Crystal & Space group & Case & Theory & Share of the heat-carrying phonons' scattering that is by four-phonon collisions at 300 K by the Boltzmann equation in r2SCAN [%] & Free path beyond which half of the heat is carried at 300 K by the Boltzmann equation in r2SCAN [nm] \\
\hline
LiHgGaF6 & P-31c & temperature: 300 & r2SCAN meta-GGA & 11 & 14.8 \\